DFT results

K₂Cu(CO₃)₂ (No. 43); r2SCAN meta-GGA; electron mass (along a): 11 m_e; electron mass (along b): 13 m_e; electron mass (along c): 33 m_e
FrNaAg₂Po₂ (No. 164); r2SCAN+rVV10; calculated band gap: 0.2 eV
YFeGa₃ (No. 221); r2SCAN meta-GGA; mean Bader basin volume (Y): 15.1 Å³; mean Bader basin volume (Fe): 14.8 Å³; mean Bader basin volume (Ga): 18.8 Å³
La2Zr3Si4 (P21/c); r2SCAN meta-GGA; bulk modulus: 102 GPa
Na2TlNp3Te6 (C2/m); r2SCAN+rVV10; energy above hull: 8 meV/atom; cohesive energy: 4.09 eV/atom; density: 7.02 g/cm³; formation energy with spin-orbit coupling: -1.142 eV/atom
Cu₃I₄ (No. 215); r2SCAN+rVV10; volume: 29 Å³ per atom
Sn₂GeBr₆ (No. 162); r2SCAN+rVV10; hole mass (harmonic mean over directions): 0.713 m_e; shear modulus (Hill average): 7.62 GPa; Young's modulus (Hill average): 19.94 GPa; elastic constant C11: 36.20 GPa; elastic constant C12: 13.96 GPa; elastic constant C13: 10.55 GPa
ScV₃O₉ (No. 15); HSE06 hybrid DFT; calculated least direct gap: 4.14 eV
FeNi₇Pd₂ (No. 10); r2SCAN meta-GGA; magnetisation: 0.87 T; spin polarisation at Fermi level: -70 %
Y₃Au₃Sb₄ (No. 220); r2SCAN meta-GGA; static dielectric constant: 31
junction between ZnO and Zn₀.₆₈₇₅Mg₀.₃₁₂₅O (substrate: Mg₀.₁₈₇₅Zn₀.₈₁₂₅O(0001)); HSE06 + spin-orbit coupling (remark: this method failed a lab check: barrier for holes); hole barrier from the first layer into the second: 0.265 eV
Ti₄GeC₂S (No. 187); r2SCAN meta-GGA; interband ε2 (0.5 eV): 41; interband ε2 (0.75 eV): 39; interband ε2 (1 eV): 33; interband ε2 (1.25 eV): 30; interband ε2 (1.5 eV): 27; interband ε2 (2 eV): 18